Calculated properties

MgPdNiO4 in Imma, No. 74, Ir dopant on a Pd site (Ir_{Pd}), substituted fraction x = 1/4 / r²SCAN (remark: doubtful) / substitutional energy -0.75 eV
Sr2Ru2BP2 in C2/m, No. 12 / r²SCAN / incompressibility 86 GPa